Simulation summary

Within r2SCAN+rVV10, orthorhombic SrCO3(001) on a tetragonal CuGaS2(101) substrate is found to have a work of separation of 0.522 J m⁻², a smallest cross-interface atomic separation of 1.92 Å and an interface dipole of -1.79 eV.
Na2Mg3F8 (space group C2/m) was studied in DFT-r2SCAN, where its conduction-band density-of-states effective mass equals 0.58 m_0, its Nc at 300 K equals 1.1e+19 cm^-3, its energy separation between the two lowest conduction bands equals 4.27 eV, its mh equals 11 m_0, its effective hole mass for density of states calculations equals 18 m_0 and its 300 K effective density of valence-band states NV equals 2e+21 cm^-3.
pyrochlore Lu2Zr2O7 was studied in DFT-r2SCAN, where its directionally averaged hole effective mass (harmonic mean) equals 1.244 m_0.
Within r2SCAN+U+rVV10, MnSO4·5H2O (space group P-1, No. 2) is found to have a mean Bader charge on manganese atoms of 1.63 e, a mean Bader charge on hydrogen atoms of 0.64 e, a mean Bader charge on sulfur atoms of 4.07 e and a mean Bader charge on oxygen atoms of -1.34 e.
the AcCuTeO6 (11-20) surface (space group P312, No. 149) (7.8 Å thin film) was studied in DFT-HSE06, where its theoretical bandgap energy equals 0.00 eV.
Bi2CrSe4 (space group C2/m, No. 12) was studied in r2SCAN+rVV10, where its formation energy from the elements equals -0.50 eV atom⁻¹.
MgIn2Se4 (magnesium indium selenide) (space group I-42m, No. 121) was studied in r2SCAN+rVV10 shifted to the HSE06 gap, where its zero-frequency electronic refractive index equals 2.47, its optical permittivity ε_opt equals 6.09, its real refractive index (589 nm) equals 2.75, its long-wavelength Δn equals 0.030, its birefringence at 589 nm equals 0.012 and its absorption threshold for vertical transitions at α = 1 μm⁻¹ equals 2.04 eV.
Within DFT-r2SCAN, Li2BaIn2Sn2 (space group R-3m, No. 166) is found to have a color coordinate L* of 77, an a* value of 4, a CIELAB b* of -2 and a chroma C* of 4.
Within DFT-r2SCAN, LiNbF6 (lithium hexafluoroniobate) (space group Fm-3m, No. 225) is found to have a formation energy from the elements of -3.40 eV atom⁻¹.
Ag at an interstitial site (Ag(i)) in amorphous O0.625Al0.25Hf0.125 was studied in DFT-HSE06 (remark: this method missed its lab check; a learned potential made the glass), where its spread (1σ) across sites of the vertical defect level above Ev for charge +3 to +2 equals 0.35 eV, its spread (1σ) across sites of the vertical defect level above Ev for charge +2 to +1 equals 0.40 eV, its spread (1σ) across sites of the vertical defect level above Ev for charge 0 to +1 equals 0.35 eV, its spread (1σ) across sites of the vertical defect level above Ev for charge 0 to -1 equals 0.33 eV and its spread (1σ) across sites of the vertical defect level above Ev for charge -1 to 0 equals 0.24 eV.
Within r2SCAN+rVV10, C10H8CdN2O2S2 (space group P21/c, No. 14) is found to have a modulus of rigidity of 6.2 GPa, an E of 16.5 GPa, a Poisson's ratio ν of 0.34, a calculated density of 2.17 g/cm^3, a hydrostatic bulk modulus of 16.7 GPa and a universal anisotropy factor AU of 2.0.
Within DFT-r2SCAN, CaPt2Si (space group P6222, No. 180) is found to have a modulus of rigidity of 37.1 GPa, an E of 102 GPa, a Poisson's ratio ν of 0.37, a calculated density of 9.86 g/cm^3, a hydrostatic bulk modulus of 132 GPa and a universal anisotropy factor AU of 0.93.
Cd3SeS2 (space group Imm2) (temperature: 300, grain: 20) was studied in DFT-HSE06, where its highest principal lattice thermal conductivity at 300 K from the Peierls–Boltzmann equation with the HSE06 hybrid functional equals 11.33 W/(m K), its direction-averaged LTC in the isotopically pure limit at 300 K (phonon BTE at the HSE06 level) equals 11.36 W/(m K), its 4ph share of the total scattering rate of heat-carrying phonons at 300 K (HSE06 phonon BTE) equals 26.8 %, its cutoff MFP giving half of the total lattice thermal conductivity at 300 K by the BTE with the HSE06 hybrid functional equals 288.0 nm, its κL along a at 300 K (HSE06, BTE) equals 11.33 W/(m K) and its phononic thermal conductivity κph parallel to the crystallographic b axis at 300 K from the BTE at the HSE06 level equals 10.67 W/(m K).
Li4AgAu3O4 (space group C2/m, No. 12) was studied in DFT-r2SCAN, where its min. optical phonon freq. at Γ (imag. as negative) equals 45.95 cm-1, its direction-averaged optical dielectric constant equals 7.297 and its directionally averaged long-wavelength refractive index equals 2.701.
Pd3S (space group I-4, No. 82) was studied in DFT-r2SCAN, where its plasma energy equals 1.65 eV, its rms Fermi velocity ⟨v_F²⟩^(1/2) equals 2.37 ×10⁵ m/s, its figure of merit ρ0λ equals 45.6 ×10⁻¹⁶ Ω m², its min. plasma freq. equals 1.58 eV, its maximum Drude plasma frequency equals 1.79 eV and its ρ × λ (best axis) equals 38.3 ×10⁻¹⁶ Ω m².
Within DFT-r2SCAN, InRhIrO6 (space group P-31c) is found to have a n(In 5s) per atom summed over filled states of 0.5, an occupied In 5s band center relative to the Fermi level of -6.18 eV, a n(In 5p) per atom summed over filled states of 0.7, an occupied In 5p band center relative to the Fermi level of -5.06 eV, a n(Rh 4d) per atom summed over filled states of 7.0 and an occupied Rh 4d band center relative to the Fermi level of -3.05 eV.